{"formula": "monoclinic YScSi2O7", "sg": "C2, monoclinic", "xc": "DFT-r2SCAN", "r2SCAN band gap without spin-orbit coupling [eV]": 5.29}
{"formula": "tetragonal Rb2Yb2BiP", "sg": "P4mm, tetragonal", "xc": "DFT-r2SCAN", "r2SCAN band gap without spin-orbit coupling [eV]": 0.23}
{"formula": "tetragonal CsSrCl3", "sg": "P4/mbm, tetragonal", "xc": "DFT-r2SCAN", "r2SCAN band gap without spin-orbit coupling [eV]": 6.01}